Simulation summary

Formula  Space group  Case  Functional  Result
YAgPoO  P4/nmm  -  r²SCAN  net spin moment 0.0 μB/atom
B2 IrAl  Pm-3m  +2.25% biaxial strain in the (110) plane, other dimensions held  MACE-MPA-0 (machine-learned potential)  total energy per atom referenced to zero strain 23.36 meV per atom; average in-plane normal stress (+ tensile, − compressive) 11.28 GPa